First-principles data

Calculations on Y2AuGe (Amm2) with r2SCAN yield a volume of the unit cell (Z = 2) of 190.0 Å³.